DFT results

| compound | symmetry | method | result |
|---|---|---|---|
| Eu2SnS4 | Pbam, orthorhombic | r2SCAN+rVV10 | Eu 5d projected DOS at the Fermi level (states/eV per Eu atom) 0.066; Eu 4f projected DOS at the Fermi level (states/eV per Eu atom) 2.04; Sn 5s projected DOS at the Fermi level (states/eV per Sn atom) 0.10; Sn 5p projected DOS at the Fermi level (states/eV per Sn atom) 0.008; S 3p projected DOS at the Fermi level (states/eV per S atom) 0.045 |
| Sc2HfPd3 | Cmmm, orthorhombic | r2SCAN | Sc 3d projected DOS at the Fermi level (states/eV per Sc atom) 0.84; Hf 5d projected DOS at the Fermi level (states/eV per Hf atom) 0.91; Pd 4d projected DOS at the Fermi level (states/eV per Pd atom) 0.22 |
| Sc4Mn2Ga3C3 | C2/c, monoclinic | r2SCAN | Sc 3d projected DOS at the Fermi level (states/eV per Sc atom) 0.15; Mn 3d projected DOS at the Fermi level (states/eV per Mn atom) 0.24; Ga 4s projected DOS at the Fermi level (states/eV per Ga atom) 0.021; Ga 4p projected DOS at the Fermi level (states/eV per Ga atom) 0.17; C 2p projected DOS at the Fermi level (states/eV per C atom) 0.10 |
| NaAuP | C2/m, monoclinic | r2SCAN | Au 5d projected DOS at the Fermi level (states/eV per Au atom) 0.031; P 3p projected DOS at the Fermi level (states/eV per P atom) 0.043 |